DFT results

r2SCAN+rVV10 gives the (331) facet of marshite (cuprous iodide) a surface formation energy of 0.30 J/m^2. DFT (r2SCAN) gives the (100) surface of Ti3TaC4 (Pm-3m) a surface formation energy of 1.75 J/m^2. DFT (r2SCAN) gives the (001) Rb2Nb5O8 surface (#123) a surface formation energy of 0.45 J/m^2. HSE12s predicts that the (11-20) chromium aluminium carbide surface (#166) (slab thickness = 4.2 Å) (remark: doubtful: it includes the strain energy of another functional's geometry) has a surface formation energy of 1.44 J/m^2. DFT (PBEsol) gives the (001) surface of LaSbO4 (I41/a) (5.8 Å film) a surface formation energy of 0.81 J/m^2. DFT (r2SCAN) predicts that the (11-20) Ti2RhC surface (#166) (slab thickness = 8.9 Å) has a surface formation energy of 2.45 J/m^2. DFT (r2SCAN) predicts that the (011) GdCd5AlSn5Sb3As9 surface (#1) has a surface formation energy of 0.53 J/m^2. DFT (r2SCAN) predicts that the (100) BaAg2In5 surface (#71) (top layer BaAg2In5, then BaAg2In5) has a surface formation energy of 0.59 J/m^2. r2SCAN+rVV10 predicts that the (10-2) HgTeSe2 surface (#4) has a surface formation energy of 0.29 J/m^2. DFT (r2SCAN) predicts that the (201) pyrite-type stannic oxide surface (#205) has a surface formation energy of 1.49 J/m^2. DFT (PBEsol) predicts that the (100) surface of TbScGe (I4/mmm) (8.4 Å film) has a surface formation energy of 1.33 J/m^2. DFT (r2SCAN) gives the (101) TbIr2Si2 surface (#139) (top layer Si, then Ir) a surface formation energy of 2.19 J/m^2. hybrid DFT (HSE06) gives the (100) Ca4Pd2N surface (#139) (slab thickness = 9.3 Å) (remark: doubtful: it includes the strain energy of another functional's geometry) a surface formation energy of 0.61 J/m^2. OFR2 predicts that the (110) surface of WVO4 (I41md) (9.4 Å film) (remark: doubtful: it includes the strain energy of another functional's geometry) has a surface formation energy of 1.27 J/m^2. r2SCAN+rVV10 predicts that the (102) tetragonal AIS surface has a surface formation energy of 0.61 J/m^2. r2SCAN+D4 gives the (111) surface of P4O3S6 (P21/m) a surface formation energy of 0.13 J/m^2.